First-principles data

formula; space group; method; magnetic moment [μB per formula unit]
Ta₂Ge; I4/mcm; DFT-PBE; 0.00